compound	space group	system	functional	remark	result
monoclinic MoGeSi	C2/c	-	PBEsol	-	lowest optical phonon at the zone centre (negative if imaginary) 125.1 cm⁻¹
orthorhombic CoPdAgIn	Pmmm	+1.5% shear strain between [001] and [010]	PBEsol	doubtful: it relaxed to a cell whose proportions differ from the given one's by over 8%	lowest optical phonon at the zone centre (negative if imaginary) 81.55 cm⁻¹
rhombohedral In3GaSe2S2	R3m	-	rVV10	-	lowest optical phonon at the zone centre (negative if imaginary) 20.59 cm⁻¹
trigonal MgHgTe2	P3m1	-	LDA+SOC	-	lowest optical phonon at the zone centre (negative if imaginary) 19.95 cm⁻¹
tetragonal Ti2AlAg	P4/mmm	-	MACE-MPA-0 (machine-learned potential)	-	lowest optical phonon at the zone centre (negative if imaginary) 138.2 cm⁻¹
hexagonal CsCaP	P-62m	-	PBEsol	-	lowest optical phonon at the zone centre (negative if imaginary) -131.2 cm⁻¹
orthorhombic RbVTe3	C2221	-	HSE06	-	lowest optical phonon at the zone centre (negative if imaginary) 22.37 cm⁻¹
monoclinic HSbS2	C2/m	+1.6% biaxial strain in the (010) plane	HSE06+D3(BJ)	-	lowest optical phonon at the zone centre (negative if imaginary) -45.87 cm⁻¹
orthorhombic GaAl2Sb3	Imm2	-	r2SCAN	-	lowest optical phonon at the zone centre (negative if imaginary) 64.51 cm⁻¹; mean lattice thermal conductivity at 300 K 42.31 W/(m K); mean lattice thermal conductivity at 300 K with a single isotope of each element 43.24 W/(m K)
CsMg2Cd2P3	R-3m	-	MACE-MPA-0 (machine-learned potential)	-	lowest optical phonon at the zone centre (negative if imaginary) 44.69 cm⁻¹
rhombohedral CaNi2Cd	R-3m	on the lattice of BaNi2Cd	MACE-MPA-0 (machine-learned potential)	-	lowest optical phonon at the zone centre (negative if imaginary) 52.32 cm⁻¹
CdZnS2	R3m	-1.6% uniaxial strain along [0001]	PBEsol	-	lowest optical phonon at the zone centre (negative if imaginary) 50.66 cm⁻¹
orthorhombic Al2In2PAsSb2	Fmm2	+2% uniaxial strain along [100]	HSEsol	-	lowest optical phonon at the zone centre (negative if imaginary) 64.97 cm⁻¹
hexagonal In2Sb	P63/mmc	on the lattice of In2Bi	r2SCAN	-	lowest optical phonon at the zone centre (negative if imaginary) -55.12 cm⁻¹
orthorhombic B3P2As	Pmm2	at 16 GPa	PBEsol	-	lowest optical phonon at the zone centre (negative if imaginary) 146.2 cm⁻¹
orthorhombic Na2InGaH4	Amm2	+1.6% uniaxial strain along [001]	PET-OMat-S (machine-learned potential)	-	lowest optical phonon at the zone centre (negative if imaginary) 50.59 cm⁻¹